Compound & Symmetry & Functional & Result \\
\hline
LaNi2GeN & Cmcm & r2SCAN meta-GGA & electric field gradient Vzz at N 3.93 ×10²¹ V/m²; quadrupole asymmetry parameter for nitrogen 0.27; modulus of the nitrogen nuclear quadrupole coupling e²Qq/h 1.94 MHz; highest NQR transition frequency for N 1.59 MHz \\
BaAg4Zn2 & I4/mmm & r2SCAN meta-GGA & electric field gradient Vzz at Ba -3.82 ×10²¹ V/m²; quadrupole asymmetry parameter for barium 0.00; modulus of the barium nuclear quadrupole coupling e²Qq/h 21.8 MHz; highest NQR transition frequency for Ba 10.9 MHz; electric field gradient Vzz at Ag 7.24 ×10²¹ V/m²; quadrupole asymmetry parameter for silver 0.84 \\